HgMg4O6Zn (space group P-3m1) by AM05 -> unit cell volume 123.7 Å³, number of atoms in the cell 12
P2PdW (space group P63/mmc) by SOGGA -> unit cell volume 117.2 Å³, number of atoms in the cell 8
Co6Ir6MoTa2W (space group Imm2) by DFT (r2SCAN) (remark: doubtful: the cells may be in different spin or electronic states, so their differences needn't come from the stated change) -> unit cell volume 423.5 Å³, number of formula units Z 2, volume per atom 13.23 Å³
HfSi2Ti (space group P21/m) by SevenNet-0 (machine-learned potential) -> unit cell volume 129.3 Å³, number of atoms in the cell 8
AgCuSe4Y2 (space group Pm) by DFT-PBEsol -> unit cell volume 189.8 Å³, number of atoms in the cell 8
AgAl3Sr (space group Cmcm) by DFT (r2SCAN) -> unit cell volume (Z = 4) 435.4 Å³, volume per atom 21.77 Å³
C5La2Na4O15 (space group Cmc21) by hybrid DFT (HSE06) -> unit cell volume (Z = 4) 1240 Å³
FTl (space group Cmcm) by rev-vdW-DF2 -> unit cell volume 182.6 Å³, number of atoms in the cell 8